Computed values

Q: What does r²SCAN+rVV10 give for the trigonal lanthanum oxide (0001)/molybdenum ditelluride monolayer interface (remark: an idealized interface; this method failed its lab check)?
A: The inverse interface capacitance with relaxed ions is 4.6 m²/F and the added equivalent oxide thickness with relaxed ions is 1.6 Å.

Q: What does r²SCAN+U give for Cl7Np2Tl (C2/m)?
A: The volume is 33.3 Å³/atom.

Q: What does r²SCAN+rVV10 give for the c-BN(110)/fcc gold(110) interface (remark: this method missed its lab check)?
A: The static permittivity of the film's bulk crystal along the normal is 6.94 and the electronic permittivity of the film's bulk crystal along the normal is 4.47.

Q: What does PBEsol+DMFT give for Ti3Cu4 (I4/mmm)?
A: The largest lasting moment of a d shell in the paramagnet is 0.369 μB, the largest instantaneous moment of a d shell is 1.698 μB and the mass enhancement of the quasiparticles is 1.339.

Task: estimate the r²SCAN+rVV10 with HSE06 band edges result for the V_Zn defect in SeTe2Zn3 (Cc) (Wyckoff site 4a, x = 0, y = 0.08, z = 0) (remark: further charges may be stable).
Answer: transition level above valence band (+2/-1) 0.08 eV, transition level below conduction band (+2/-1) 2.15 eV, transition level above valence band (-1/-2) 0.22 eV and transition level below conduction band (-1/-2) 2.01 eV

Q: What does r²SCAN-L give for B4Rh2Ta (Immm)?
A: The theoretical band gap is 0.00 eV.

Task: estimate the r²SCAN result for AsPdZr (011) (Pmmn).
Answer: work function 4.36 eV

Q: What does r²SCAN give for AgAu5Nb4 (P4/mmm) (remark: metallic, and in good metals electrons carry most of the heat)?
A: The bulk over shear modulus is 2.86, the longitudinal sound speed is 4.26 km/s, the transverse sound speed is 2.08 km/s, the mean sound speed is 2.34 km/s, the Debye temperature is 268 K and the minimum lattice thermal conductivity is 0.70 W/(m K).